DFT results

Ba$_{3}$CaSi$_{2}$ in No. 72, H interstitial, at the defect's most favorable μ limit
functional: r²SCAN with HSE06 band edges
formation energy ΔE$_{f}$ with the Fermi level at the center of the bandgap: 0.59 eV